DFT results

HfNiGe (hafnium nickel germanide) [P-6m2] by r²SCAN → density 11.27 g/cm³, mean distance to the nearest neighbour 2.505 Å, lattice constant a 4.050 Å, lattice constant c 3.214 Å, mean distance from Hf to its 14 nearest neighbours 2.891 Å
Fe6ZnGe6 [P6/mmm] by r²SCAN → interband ε2 (0.5 eV) 70, interband ε2 (0.75 eV) 53, interband ε2 (1 eV) 40, interband ε2 (1.25 eV) 38, interband ε2 (1.5 eV) 38, interband ε2 (2 eV) 24